First-principles data

[MACE-MPA-0 (machine-learned potential)] tetragonal V₂ZrHfN₄ (P4/mmm): elastic constant C44 = 82.18 GPa, Poisson's ratio (Hill average) = 0.309, longitudinal speed of sound in a polycrystal = 6.664 km/s, transverse speed of sound in a polycrystal = 3.502 km/s, elastic Debye temperature = 530.4 K
[GGA-PBEsol] tetragonal ordered Sn₀.₅Ge₀.₂₅Si₀.₂₅ (P4̄m2), +1.2% biaxial strain in the (001) plane: elastic constant C44 = 41.50 GPa, energy relative to the unstrained cell = 2.113 meV/atom, mean in-plane stress, positive in tension = 1.048 GPa, Poisson's ratio (Hill average) = 0.237, longitudinal speed of sound in a polycrystal = 4.455 km/s, transverse speed of sound in a polycrystal = 2.615 km/s
[LDA] cubic Li₂AgAu (Fm3̄m): elastic constant C44 = 45.59 GPa, Poisson's ratio (Hill average) = 0.389
[rev-vdW-DF2] rhombohedral SrCP₂ (R3̄m): elastic constant C44 = -2.87 GPa
[PET-MAD-S 1.6 (machine-learned potential)] SrMgSi (P-6m2): elastic constant C44 = 21.82 GPa, Poisson's ratio (Hill average) = 0.219, longitudinal speed of sound in a polycrystal = 5.079 km/s, transverse speed of sound in a polycrystal = 3.047 km/s, elastic Debye temperature = 330.7 K
[GFN1-xTB (tight binding)] trigonal Ti₃CN₂ (P3̄m1): elastic constant C44 = 108.9 GPa
[SevenNet-l3i5 (machine-learned potential)] rhombohedral HfZrC (R3m): elastic constant C44 = 21.51 GPa, Poisson's ratio (Hill average) = 0.339, longitudinal speed of sound in a polycrystal = 4.467 km/s, transverse speed of sound in a polycrystal = 2.205 km/s, elastic Debye temperature = 284.1 K
[MACE-MPA-0 (machine-learned potential)] Al4AsP3O16 (I-4): elastic constant C44 = 16.98 GPa, highest zone-centre vibration of the computed cell = 1157 cm⁻¹, energy of mixing from AlAsO4 and AlPO4 in the I-4 structure = 1.447 meV/atom, Poisson's ratio (Hill average) = 0.141, longitudinal speed of sound in a polycrystal = 4.886 km/s, transverse speed of sound in a polycrystal = 3.158 km/s
[GGA-PBEsol] cubic PdCa (Pm3̄m), on the lattice of CaCd: elastic constant C44 = 10.22 GPa, Drude plasma energy (mean over directions) = 4.402 eV, resistivity times mean free path, ρλ (mean over directions) = 18.49 10⁻¹⁶ Ω m², Poisson's ratio (Hill average) = 0.211, longitudinal speed of sound in a polycrystal = 2.685 km/s, transverse speed of sound in a polycrystal = 1.626 km/s
[GGA-PBE] rock-salt SrO (Fm3̄m): elastic constant C44 = 54.40 GPa, Poisson's ratio (Hill average) = 0.232, longitudinal speed of sound in a polycrystal = 5.689 km/s, transverse speed of sound in a polycrystal = 3.360 km/s, elastic Debye temperature = 426.8 K [measured: C44 = 59.5 GPa (single crystal, 200 K), Poisson's ratio = 0.212 (300 K, Hill average of single-crystal elastic constants), longitudinal speed of sound = 5.761 km/s (240 K, Hill average of single-crystal elastic constants), transverse speed of sound = 3.43 km/s (rock salt, single crystal, 300 K, Hill average from single-crystal constants, ultrasonic pulse), Debye temperature = 446 K (rock salt, calorimetric, from very high temperature heat capacity)]
[PET-OMAD-S (machine-learned potential)] Ti2MoWSe2S2 (P3m1), 1 + 1 superlattice: elastic constant C44 = 157.1 GPa
[PET-OMAD-S (machine-learned potential)] rhombohedral ordered Mg₀.₅Hg₀.₅Se (R3m): elastic constant C44 = 11.29 GPa, Poisson's ratio (Hill average) = 0.377, longitudinal speed of sound in a polycrystal = 3.328 km/s, transverse speed of sound in a polycrystal = 1.477 km/s, elastic Debye temperature = 164.5 K
[PET-MAD-S 1.6 (machine-learned potential)] AuCuSn2 (P-3m1): elastic constant C44 = 31.04 GPa, Poisson's ratio (Hill average) = 0.349, longitudinal speed of sound in a polycrystal = 3.460 km/s, transverse speed of sound in a polycrystal = 1.665 km/s, elastic Debye temperature = 202.9 K
[PET-OMAD-S (machine-learned potential)] chalcopyrite AlCuSe₂: elastic constant C44 = 38.20 GPa, Poisson's ratio (Hill average) = 0.331, longitudinal speed of sound in a polycrystal = 4.675 km/s, transverse speed of sound in a polycrystal = 2.350 km/s, elastic Debye temperature = 283.1 K
[GGA-PBEsol] B2 ZrRu (Pm-3m): elastic constant C44 = 67.83 GPa, Drude plasma energy (mean over directions) = 4.959 eV, resistivity times mean free path, ρλ (mean over directions) = 15.74 10⁻¹⁶ Ω m², Poisson's ratio (Hill average) = 0.313, longitudinal speed of sound in a polycrystal = 5.745 km/s, transverse speed of sound in a polycrystal = 2.996 km/s
[PET-MAD-S 1.6 (machine-learned potential)] tetragonal AlGaScN₃ (I4mm): elastic constant C44 = 195.1 GPa, Poisson's ratio (Hill average) = 0.210, longitudinal speed of sound in a polycrystal = 9.164 km/s, transverse speed of sound in a polycrystal = 5.550 km/s, elastic Debye temperature = 855.5 K